Computed values

* triclinic ZrNO4 (space group P-1): r2SCAN+rVV10 volume of the unit cell 906.5 Å³, number of atoms in the cell 72
* monoclinic lithium zinc germanate (Li2ZnGeO4) (space group C2/m): rigid-ion Morse (force field) cell volume V (Z = 2) 140.2 Å³
* tetragonal indium(III) arsenate (InAsO4) (space group I41/amd): MS0 unit cell volume 295.3 Å³, number of atoms in the cell 24
* tetragonal Tl4BaTe7 (space group P4/mbm): r2SCAN+rVV10 unit cell volume (Z = 2) 799.7 Å³, volume per atom 33.32 Å³
* CsKLiSb (space group R3m): PET-OMat-S (machine-learned potential) volume of the unit cell (hexagonal axes) 519.2 Å³, number of formula units Z 3, volume per atom 43.27 Å³
* HgTiTe2 (space group P63/mmc): r2SCAN meta-GGA unit cell volume (8 atoms) 237.6 Å³, volume per atom 29.70 Å³
* monoclinic Sc2In3YN6 (space group Cm): PET-OMat-S (machine-learned potential) cell volume V 308.1 Å³, number of atoms in the cell 24
* monoclinic RhAg2F8 (space group C2/m): r2SCAN meta-GGA (remark: doubtful: it relaxed to a cell whose proportions differ from the given one's by over 8%) unit cell volume (Z = 2) 306.1 Å³
* hexagonal ScNi4Al (space group P-6m2): r2SCAN meta-GGA cell volume (Z = 1) 78.72 Å³
* orthorhombic nickel germanide (space group Pnma): DFT (PBEsol) unit cell volume (Z = 4) 104.9 Å³
* orthorhombic CsFeTi2O6 (space group Immm): r2SCAN+U volume of the conventional unit cell 591.6 Å³, number of atoms in the cell 40, volume per atom 14.79 Å³
* trigonal actinium(III) oxide (Ac2O3) (space group P-3m1): PBEsol+SOC cell volume V 88.87 Å³, number of atoms in the cell 5
* tetragonal RbF3 (space group I4/mcm): PBE0 unit cell volume (16 atoms) 299.0 Å³, volume per atom 18.69 Å³
* W5Se8 (space group C2/m): r2SCAN meta-GGA cell volume (26 atoms) 515.0 Å³
* α-sodium metaaluminate (space group R-3m): MS2 unit cell volume (hexagonal axes, Z = 3) 112.3 Å³
* orthorhombic BaSnZr2O6 (space group Pmm2): DFT (PBEsol) volume of the conventional unit cell 145.2 Å³, number of formula units Z 1